Computed values

crystal & space group & system & theory & result \\
\hline
CsCu3S2 & C2/m, No. 12 & - & PET-OMat-S (machine-learned potential) & lowest optical phonon frequency at Γ (imaginary shown as negative) 42.28 cm-1 \\
Ag2ZnSiSSe3 & Cm & -2.4% biaxial strain in the (100) plane, other dimensions held & GGA-PBEsol & lowest optical phonon frequency at Γ (imaginary shown as negative) 30.45 cm-1 \\
BaSe2S & P-421m, No. 113 & uniaxial strain ∥ [100]: -1% & HSE & lowest optical phonon frequency at Γ (imaginary shown as negative) 61.46 cm-1 \\
BeCd3S4 & P-43m, No. 215 & under biaxial strain of +1% in the (001) plane & r²SCAN & lowest optical phonon frequency at Γ (imaginary shown as negative) 56.62 cm-1; average high-frequency dielectric constant 5.428; zero-frequency electronic refractive index (directional average) 2.330; birefringence n∥ − n⊥ relative to the optic axis -0.015 \\